We ran r²SCAN with HSE06 band edges on a zinc vacancy in Zn2Si2SbAs3 [#5] (under the most favorable growth conditions for the defect) and found that its formation energy ΔE_f with the Fermi level at the center of the bandgap is 1.32 eV. When MoO2(010) (P21/c)/CaHI(001) (P4/nmm) is calculated with r²SCAN+rVV10 (remark: this method failed a lab check: work of separation), the work per unit area to separate the interface into two free surfaces is 0.177 J/m2. We ran r²SCAN shifted to the HSE06 gap on Sr2ZnPoO6 [C2/m] and found that its n(589 nm) at 49° from c is 2.44, its refractive index n_b at 589 nm is 2.47 and its 589 nm refractive index along an indicatrix axis inclined at 14° to a is 2.49. When Sc3Ru2Pd [#123] is calculated with r²SCAN, the ρλ along the worst axis is 14.4 ×10⁻¹⁶ Ω m². We ran HSE06 on La2TaNbN5 [#36] and found that its calculated energy gap including spin-orbit interaction is 0.00 eV. When K3MnCrO8 [#160] is calculated with r²SCAN, the elastic constant C11 is 48.5 GPa, the elastic constant C12 is 20.7 GPa, the elastic constant C13 is 19.1 GPa, the elastic constant C33 is 66.0 GPa, the elastic constant C44 is 16.1 GPa and the elastic constant C14 is -1.3 GPa. We ran r²SCAN + SOC on electrons as charge carriers in weberite (Na2MgAlF7) and found that its maximum PF/τ at 300 K is 3.2 ×10¹⁰ W/(m K² s), its maximum PF/τ at 600 K is 8.9 ×10¹⁰ W/(m K² s) and its maximum PF/τ at 900 K is 16 ×10¹⁰ W/(m K² s). When NaSb3O4Cl2 [Amm2] is calculated with r²SCAN, the electron effective mass m* (in-plane) is 0.46 m_e, the m*_DOS (electrons) is 0.71 m_e, the conduction band effective density of states N_c at 300 K is 1.5e+19 cm^-3, the energy separation to the next conduction band is 0.71 eV, the hole mass is 1.2 m_e and the in-plane effective mass of holes is 0.93 m_e. When a neutral palladium vacancy in Pd3Bi2S2 [#199] (supercell of 28 atoms) is calculated with HSEsol, the DOS within ~0.4 eV of E_F is 0.233 states/eV per atom. When cesium hexafluorobismuthate [#148] is calculated with r²SCAN, the energy above hull (E_hull) is 0.0 meV atom⁻¹, the cohesive energy is 3.44 eV/atom, the ρ is 5.06 g/cm^3 and the ΔE_f with SOC is -2.348 eV/atom. We ran r²SCAN on SrPt4As6 [#15] (remark: without LO-TO splitting) and found that its ω_max(Γ) is 283 cm^-1. When Cs6CdCl8 [#225] is calculated with r²SCAN+rVV10, the electron band mass is 0.56 m_e. When MoS2(0001) (P63/mmc)/BaBr2(001) (Pnma) is calculated with r²SCAN+rVV10, the work per unit area to separate the interface into two free surfaces is 0.271 J/m2, the d_min (film–substrate) is 3.31 Å and the interface dipole barrier is -0.145 eV. When La3CuSn3 [#12] is calculated with r²SCAN, the volume per atom is 28.8 Å³/atom. We ran r²SCAN on Y2RuAuAl4 [Amm2] and found that its elastic constant C11 is 147 GPa, its elastic constant C12 is 88.6 GPa, its elastic constant C13 is 46.9 GPa, its elastic constant C22 is 175 GPa, its elastic constant C23 is 71.7 GPa and its elastic constant C33 is 135 GPa. We ran HSE06 on V4CrMn [#123] (remark: doubtful: it includes the strain energy of another functional's geometry) and found that its ΔH_f is 0.25 eV/atom. We ran MACE-MPA-0 (machine-learned potential) on La2Sn2S3OCl2 [Pm] and found that its volume per atom is 31.1 Å³/atom. We ran r²SCAN on Mn3FeZn2Al2 [#69] and found that its magnetic moment per atom is 1.42 Bohr magnetons per atom. When NiCu4Zn4 [#139] is calculated with r²SCAN, the shortest Ni–Zn bond length is 2.55 Å and the NN Cu–Cu separation is 2.56 Å. When RbBrCl4 [P-1] is calculated with r²SCAN+rVV10 shifted to the HSE06 gap, the static index of refraction (electronic only) is 2.04, the high-frequency dielectric constant ε_∞ is 4.16, the refractive index at 589 nm is 2.20, the optical anisotropy Δn in the long-wavelength limit is 0.794, the birefringence Δn at 589 nm is 1.009 and the Abbe's number is 7.5. We ran r²SCAN+rVV10 on C5H8N2O5 [#2] and found that its ΔH_f is -0.69 eV/atom. When InMo6S8 [#148] is calculated with r²SCAN, the K_0 is 71 GPa. When Na3PaNp3S8 [#166] is calculated with r²SCAN shifted to the HSE06 gap, the n(E ⊥ c) at 589 nm is 3.00 and the n (E ∥ c, λ = 589 nm) is 2.14. We ran r²SCAN on Ba3Nb2O7 [#139] and found that its average linear thermal expansion coefficient at 300 K is 8.7 ppm/K, its mean coefficient of linear thermal expansion from 300 to 1000 K is 9.9 ppm/K, its full-QHA average linear expansion coefficient α at 300 K is 9.2 ppm/K, its electronic contribution to the thermal expansion coefficient is 0.1 ppm/K, its average Gruneisen parameter at 300 K is 1.55 and its thermal pressure slope α_V·K_T at 300 K is 3.6 MPa/K.